At the r2SCAN + spin-orbit coupling level, PaNBr [R$\bar{3}$m, #166] shows an E$_{g}$ (r2SCAN+SOC) of 0.37 eV. At the r²SCAN level, the a-HfO$_{2}$/crystalline HfTaC$_{2}$ interface, with 4.5 interfacial O atoms per nm² (remark: a learned potential made the glass; this method failed its lab check) shows an effective metal work function of 3.565 eV. At the PBEsol0 level, Zn$_{4}$MnSe$_{4}$Te [I$\bar{4}$, #82] shows a magnetic moment per atom of 0.50 Bohr magnetons per atom. At the r2SCAN+U level, W$_{10}$O$_{29}$ [P2/m, #10] shows a current spin polarisation P of 9 %. According to r2SCAN with HSE06 band edges, $\mathrm{Pr_{Mg}}$ in Mg$_{3}$WN$_{4}$ [Pmn2$_{1}$, #31] (site 2a: 0 0.16 0) has a PL band width W(300 K) for hole capture by the 0 state of 0.49 eV. According to r²SCAN, Ti$_{5}$Ga$_{3}$O [P6$_{3}$/mcm, #193] has a magnetic moment per atom of 0.00 Bohr magnetons per atom. At the r²SCAN level, Y$_{4}$RuAg [F$\bar{4}$3m, #216] shows an ε′(633 nm) of 5.0 and an imaginary permittivity ε″ at 633 nm of 23. At the r2SCAN+rVV10 level, the (001) face of Rb$_{2}$CuBr$_{3}$ [Pnma, #62] (top layer Rb, then Br) shows an E$_{surf}$ of 0.30 J/m². At the HSE level, KHF$_{2}$ [R$\bar{3}$m, #166] shows a calculated min. direct gap of 8.668 eV. At the r2SCAN+rVV10 level, a Cu(100)/AlInP$_{2}$(001) [zincblende (100)] stack shows a shortest interfacial contact distance of 2.42 Å and an interface dipole potential step ΔV of 0.63 eV. At the r2SCAN+U level, Na4CrSbO6 [C2] shows an electron effective mass m$_{e}$* at 6° from a of 0.48 m_e, an electron effective mass along the b axis of 0.49 m_e and a m$_{e}$* (6° from c*) of 0.59 m_e. According to GGA-PBEsol, Sc$_{5}$Co$_{4}$Cu [P4/mmm, #123] (remark: without LO-TO splitting) has a highest Γ-point phonon frequency of 316 cm^-1. At the r²SCAN level, a random alloy of Ti2GaC0.5N0.5 [P63/mmc] shows a mean nearest-neighbour Ti–C distance of 2.10 Å and a mean nearest-neighbour Ti–N distance of 2.08 Å. At the SCAN level, pyrite-type OsTe$_{2}$ shows a formation energy of -0.14 eV per atom. At the HSE level, δ-YH2 [Fm-3m] shows a unit-cell parameter a of 5.190 Å. Experimentally, it has a = 5.199 Å (fluorite type). At the r2SCAN+rVV10 level, a HoTl(100)/VNi$_{3}$(001) stack shows a work of interfacial separation of 3.72 J/m², a shortest interfacial contact distance of 2.43 Å and a contact potential difference V$_{CPD}$ of -1.29 eV. According to QSGW, K$_{2}$CaMgP$_{2}$ [P$\bar{4}$m2, #115] has a calculated bandgap energy of 2.86 eV. At the r²SCAN level, PtSnO4 [I41md] (remark: signs depend on the cell's orientation) shows a piezoelectric constant d15 of -0.6 pC/N, a piezoelectric constant d31 of 0.3 pC/N and a piezoelectric constant d33 of -0.5 pC/N. At the r2SCAN+rVV10 level, ordered KCd$_{0.5}$Zn$_{0.5}$Cl$_{3}$ [R$\bar{3}$, #148] shows a 3p orbital population per Cl atom (occupied states) of 5.7 and a normalized first moment of the occupied Cl 3p projected density of states about the VBM of -1.38 eV. According to r²SCAN, $\mathrm{V_{Cs}}^{0}$ in Cs$_{2}$AcPuO$_{6}$ [Fm$\bar{3}$m, #225] (Cs-rich) has a defect formation energy without geometry optimisation of 4.93 eV. According to r²SCAN, the (010) face of LaYCuSi$_{3}$ [Fmmm, #69] (top layer half a plane of LaY, then CuSi$_{3}$) has a scalar surface stress ½ Tr f (positive if tensile) of 0.4 N/m. According to r²SCAN, Zn$_{2}$NF [Pna2$_{1}$, #33] has an E$_{hull}$ of 8 meV atom⁻¹, a cohesive energy E$_{c}$ of 3.16 eV per atom and a crystal density of 4.20 g cm⁻³. At the optB88-vdW level, $\mathrm{V_{Mo}}^{0}$ in W$_{2}$MoCo$_{3}$ [Pmm2, #25] (36-atom supercell, referenced to the pure elements) (remark: doubtful: it includes the strain energy of another functional's geometry) shows a defect formation enthalpy ΔH$_{f}$ of 2.04 eV. At the r2SCAN + spin-orbit coupling level, electrons in SnGeS2 [Pmc21] (remark: The undoped crystal's own electrons and holes change the coefficient by 10 μV/K or more up to 10¹⁸ per cm³ at 900 K, and the second set's often at heavier doping and lower temperature too. Those values hang on the gap, and on giving electrons and holes the same relaxation time. r2SCAN usually makes a gap too narrow. HSE06 gives these bands a gap of 1.28 eV) shows a peak τ-scaled power factor σS²/τ at 300 K under the constraint abs(S) ≥ 100 μV K⁻¹ of 8.2 ×10¹⁰ W/(m K² s) and a peak τ-scaled power factor σS²/τ at 600 K under the constraint abs(S) ≥ 100 μV K⁻¹ of 30 ×10¹⁰ W/(m K² s).